Task: estimate the DFT (r2SCAN) result for tetragonal Cu₄Ni₂Sr (No. 139).
Answer: (ρλ)_max (worst transport axis) 21.0 ×10⁻¹⁶ Ω m²

Task: estimate the DFT (r2SCAN) result for Mg5Ag3 (I4/mmm).
Answer: bulk modulus B_0 60 GPa

Task: estimate the hybrid DFT (HSE06) result for tetragonal Sn₂PtFeTa₂ (No. 122).
Answer: calculated band gap 1.41 eV

Task: estimate the DFT (r2SCAN) result for monoclinic Zn₂CuF₆ (No. 14) (T/K = 300).
Answer: 50% thermal conductivity accumulation frequency at 100 nm grain size 65 cm^-1 and 90% thermal conductivity accumulation frequency at 100 nm grain size 174 cm^-1

Q: What does hybrid DFT (HSE06) give for Cu2BeSiTe4 (I-42m)?
A: The calculated smallest valence-to-conduction band separation at the same k-point is 1.05 eV.

Task: estimate the DFT (r2SCAN) result for K3GeF7 (P4/mbm).
Answer: distance between the nearest germanium and fluorine atoms 1.80 angstrom and distance between the nearest potassium and fluorine atoms 2.62 angstrom

Task: estimate the vdW-DF2 result for the neutral Sn self-interstitial in tetragonal Sn₅AuSb₄ (No. 139) (30-atom simulation cell).
Answer: near-Fermi-level density of states (DOS, window half-width ≈ 0.4 eV) 0.486 states/eV per atom

Task: estimate the HSE06 with spin-orbit coupling where it matters, averaged at 300 K, over all directions result for tetragonal Sn₂CdBeP₄ (No. 82).
Answer: average hole effective mass (HSE06) 0.42 mₑ

Q: What does r2SCAN+rVV10 give for orthorhombic YSr₂GeSe₅ (No. 36)?
A: The volume per atom is 27.2 A^3/atom.

Q: What does DFT (r2SCAN) give for rhombohedral In₄YCaO₈ (No. 160)?
A: The volume per atom is 14.6 A^3/atom.

Q: What does DFT (r2SCAN) give for tetragonal BiLaCaBaO₆ (No. 134)?
A: The electron effective mass in the ab plane is 0.76 mₑ and the electron effective mass along [001] is 0.97 mₑ.

Q: What does DFT (r2SCAN) give for Ti6Al2N (I4/mmm)?
A: The average imaginary part of the interband relative permittivity (800–2500 nm) is 38.

Task: estimate the r2SCAN+U, with independent particles result for tetragonal MoIr₂O₆ (No. 136).
Answer: k_film(365 nm) 0.96 and refractive index n of the film at 365 nm 2.75

When OsSi (P213) is measured, the formation enthalpy is -65.2 kJ/mol (298 K).
Q: What does DFT (r2SCAN) give for B20 OsSi?
A: The formation energy per atom is -0.37 eV atom⁻¹.

Task: estimate the hybrid DFT (HSE06) result for Ca vacancy in gamma-Ca2SiO4 (Pnma) (site 4a at 0 0 0).
Answer: zero-phonon transition energy for electron capture by the q = -1 defect 4.40 eV, lattice reorganization energy λ (e⁻ capture, initial q = -1) 1.30 eV, mean phonon energy ħω for electron capture at q = -1 69 meV, Huang–Rhys factor S (lower bound, electron capture, q = -1) 18.7, configuration-coordinate crossing-point barrier for electron capture by the -1 charge state 1.86 eV and E_em (radiative e⁻ capture, initial charge -1) 3.10 eV

Q: What does DFT (r2SCAN) give for tetragonal PdIrSrGe₂ (No. 129)?
A: The electric field gradient V_zz at Sr is 2.12 ×10²¹ V/m², the η_Q(Sr) is 0.00, the magnitude of C_Q(Sr) is 15.6 MHz, the highest pure quadrupole resonance frequency of strontium is 2.60 MHz, the electric field gradient V_zz at Pd is 8.37 ×10²¹ V/m² and the η_Q(Pd) is 0.00.

As measured, bulk Cr2GaC (Cr2AlC type, P63/mmc) has a band gap of 0 eV (a metal, no gap).
Q: What does PBEsol+DMFT give for the (11-20) surface of Cr2GaC (R3m) (7.1 Å film)?
A: The calculated band gap is 0.00 eV.

Q: What does DFT (r2SCAN) give for V6ZnGa2 (P-1)?
A: The elastic stiffness C11 is 209 GPa, the elastic stiffness C12 is 58.4 GPa, the elastic stiffness C13 is 62.3 GPa, the elastic stiffness C22 is 222 GPa, the elastic stiffness C23 is 81.2 GPa and the elastic stiffness C33 is 262 GPa.

Q: What does DFT (r2SCAN) give for Mg4RuIrGe2 (P-6m2)?
A: The wavelength of the dip in R(λ) is 690 nm and the reflectance at the dip minimum is 47 %.

Q: What does hybrid DFT (HSE06) give for monoclinic Cd₂Cs₂S₃ (No. 12)?
A: The calculated band gap is 2.47 eV.

Task: estimate the DFT (r2SCAN) result for rhombohedral Ni₈MgSc₃ (No. 160).
Answer: shear modulus G 66.5 GPa, Young modulus 174 GPa, Poisson's coefficient ν 0.31, crystallographic density D_x 6.59 g/cm³, bulk modulus B 153 GPa and universal anisotropy index (5G_V/G_R + K_V/K_R − 6) 0.36

Q: What does DFT (r2SCAN) give for cubic RhLaBa₂O₆ (No. 225)?
A: The logarithmic volume derivative of the magnetic moment is 0.09 and the bulk modulus B is 133 GPa.

Q: What does r2SCAN+rVV10 give for RbI2 (I4/mmm)?
A: The average Rb vibrational frequency ω_av is 62 cm^-1 and the average I vibrational frequency ω_av is 62 cm^-1.

Task: estimate the DFT (r2SCAN) result for monoclinic Ni₃Ba₄C₅ (No. 12).
Answer: volume-normalised absorption cross-section of a small spherical particle in water over 400–700 nm 20 μm²/μm³ and volume-normalised absorption cross-section of a small spherical particle in water over 700–1350 nm 8.4 μm²/μm³